GaTeCl (Pnnm, #58) | r2SCAN+rVV10 | average vibrational frequency of the gallium atoms 172 cm^-1 | average vibrational frequency of the tellurium atoms 115 cm^-1 | average vibrational frequency of the chlorine atoms 158 cm^-1
Pr4O4(PO4)Cl (Pmn21) | DFT (r2SCAN) | average vibrational frequency of the praseodymium atoms 145 cm^-1 | average vibrational frequency of the phosphorus atoms 636 cm^-1 | average vibrational frequency of the oxygen atoms 445 cm^-1 | average vibrational frequency of the chlorine atoms 101 cm^-1
CuGa3As2Te2 (P-4m2) | r2SCAN+rVV10 | average vibrational frequency of the copper atoms 140 cm^-1 | average vibrational frequency of the gallium atoms 169 cm^-1 | average vibrational frequency of the arsenic atoms 181 cm^-1 | average vibrational frequency of the tellurium atoms 126 cm^-1
Cs2Te2 (cesium telluride) (Pbam, #55) | r2SCAN+rVV10 | average vibrational frequency of the cesium atoms 58 cm^-1 | average vibrational frequency of the tellurium atoms 78 cm^-1
CuZrF6·4H2O (P21/c, #14) | r2SCAN+rVV10 | average vibrational frequency of the copper atoms 198 cm^-1 | average vibrational frequency of the zirconium atoms 232 cm^-1 | average vibrational frequency of the oxygen atoms 434 cm^-1 | average vibrational frequency of the hydrogen atoms 1699 cm^-1 | average vibrational frequency of the fluorine atoms 260 cm^-1
MnGaNbO6 (manganese gallium niobium oxide) (P42nm, #102) | r2SCAN+U | average vibrational frequency of the manganese atoms 334 cm^-1 | average vibrational frequency of the gallium atoms 217 cm^-1 | average vibrational frequency of the niobium atoms 227 cm^-1 | average vibrational frequency of the oxygen atoms 463 cm^-1
La2CoInO6 (lanthanum cobalt indium oxide) (P21/c, #14) | r2SCAN+U | average vibrational frequency of the lanthanum atoms 132 cm^-1 | average vibrational frequency of the cobalt atoms 320 cm^-1 | average vibrational frequency of the indium atoms 192 cm^-1 | average vibrational frequency of the oxygen atoms 400 cm^-1
La4N2Te3 (C2/m, #12) | r2SCAN+rVV10 | average vibrational frequency of the lanthanum atoms 117 cm^-1 | average vibrational frequency of the nitrogen atoms 396 cm^-1 | average vibrational frequency of the tellurium atoms 91 cm^-1
BaPdV2O8 (barium palladium vanadium oxide) (P-3, #147) | DFT (r2SCAN) | average vibrational frequency of the barium atoms 80 cm^-1 | average vibrational frequency of the palladium atoms 265 cm^-1 | average vibrational frequency of the vanadium atoms 410 cm^-1 | average vibrational frequency of the oxygen atoms 441 cm^-1
Nd2(SO4)3 (neodymium sulfate) (C2/c, #15) | DFT (r2SCAN) | average vibrational frequency of the neodymium atoms 137 cm^-1 | average vibrational frequency of the sulfur atoms 694 cm^-1 | average vibrational frequency of the oxygen atoms 506 cm^-1
WMo3Te2Se6 (P-6m2) | r2SCAN+rVV10 | average vibrational frequency of the tungsten atoms 161 cm^-1 | average vibrational frequency of the molybdenum atoms 222 cm^-1 | average vibrational frequency of the tellurium atoms 145 cm^-1 | average vibrational frequency of the selenium atoms 189 cm^-1
MgSnTe2 (magnesium tin telluride) (P3m1, #156) | r2SCAN+rVV10 | average vibrational frequency of the magnesium atoms 219 cm^-1 | average vibrational frequency of the tin atoms 83 cm^-1 | average vibrational frequency of the tellurium atoms 88 cm^-1
Hf5Ge3 (hafnium germanide) (P63/mcm, #193) | DFT (r2SCAN) | average vibrational frequency of the hafnium atoms 123 cm^-1 | average vibrational frequency of the germanium atoms 190 cm^-1
Ca2MgRuO6 (P21/c) | DFT (r2SCAN) | ⟨ωph⟩ 346 cm^-1 | equivalent Debye temperature for the first phonon frequency moment 664 K | maximum phonon gap width Δω_max 32 cm^-1 | energy of zero-point lattice vibrations 64.4 meV per atom | specific heat cv at 298 K 0.645 kJ/(kg K)
calcite-type magnesium carbonate | DFT (r2SCAN) | average vibrational frequency of the magnesium atoms 309 cm^-1 | average vibrational frequency of the carbon atoms 1038 cm^-1 | average vibrational frequency of the oxygen atoms 551 cm^-1
YSc5N6 (C2/m) | DFT (r2SCAN) | average vibrational frequency of the yttrium atoms 217 cm^-1 | average vibrational frequency of the scandium atoms 271 cm^-1 | average vibrational frequency of the nitrogen atoms 459 cm^-1